Computed values

Crystal; Symmetry; Method; Superconducting gap without 4f moments [meV]; London penetration depth without 4f moments [nm]; Coherence length without 4f moments [nm]; Sommerfeld coefficient with phonon enhancement [mJ/(K² mol of formula units)]; States of both spins at Fermi level [per eV per atom]; Plasma energy [eV]
C14 Laves phase DyMg2; P6_3/mmc; r2SCAN; 0.052; 71; 980; 8.9; 0.87; 3.3
SmPtP; P-6m2; r2SCAN; 0.063; 61; 1200; 4.5; 0.44; 3.9